[r2SCAN+U] tetragonal spinel manganese orthotitanate: closest Ti–O contact distance = 1.91 Å, closest Mn–O contact distance = 2.06 Å
[r²SCAN] trigonal PdAu3In3Sn3 [P3m1, No. 156]: closest Pd–In contact distance = 2.72 Å, closest Pd–Sn contact distance = 2.72 Å, closest Pd–Au contact distance = 2.75 Å, closest Au–In contact distance = 2.77 Å, closest Au–Sn contact distance = 2.80 Å
[r²SCAN] monoclinic PbYF5 [C2/c, No. 15]: closest Y–F contact distance = 2.24 Å, closest Pb–F contact distance = 2.55 Å
[r2SCAN+U+rVV10] CuMn5O12 [C2/m]: closest Cu–O contact distance = 1.86 Å, closest Mn–O contact distance = 1.89 Å
[r²SCAN] tetragonal Sr4Tc3O10 [I4/mmm, No. 139]: closest Tc–O contact distance = 1.98 Å, closest Sr–O contact distance = 2.44 Å
[r²SCAN] rhombohedral Ca3Y5S8 [R-3m, No. 166]: closest Y–S contact distance = 2.77 Å, closest Ca–S contact distance = 2.80 Å
[r²SCAN] triclinic Gd3NbO7 [P-1, No. 2]: closest Nb–O contact distance = 1.97 Å, closest Gd–O contact distance = 2.22 Å
[r²SCAN] orthorhombic Pd2HfGe [Cmcm, No. 63]: closest Pd–Ge contact distance = 2.52 Å, closest Hf–Ge contact distance = 2.83 Å